Calculated properties

When KEuNb2O6 in Imm2 is calculated with r2SCAN, the cell volume V (20 atoms) is 258.0 Å³ and the volume per atom is 12.90 Å³.

We ran r2SCAN on UPt2GaSi in I4mm, no. 107 and found that its unit cell volume (Z = 2) is 177.6 Å³.

We ran LDA on Mg2ZnCdSe4 in Cm, no. 8 and found that its cell volume is 403.6 Å³ and its number of formula units Z is 2.

We ran SevenNet-0+D3(BJ) (machine-learned potential) on Ba5Bi2OS in P4/mmm and found that its conventional cell volume is 335.9 Å³ and its number of formula units Z is 1.

We ran CHGNet 0.3.0 (machine-learned potential) on MgTi2TaO6 in R3, no. 146 and found that its unit cell volume (hexagonal axes, 30 atoms) is 324.4 Å³.

We ran LDA on TiMnRhGe in F-43m and found that its unit cell volume (16 atoms) is 203.5 Å³.

We ran r2SCAN on BeMg3TeS3 in Cm, no. 8 and found that its volume of the conventional unit cell is 365.0 Å³, its number of formula units Z is 2 and its volume per atom is 22.81 Å³.

We ran rev-vdW-DF2 on K2Te in Fm-3m and found that its volume of the conventional unit cell (Z = 4) is 537.0 Å³.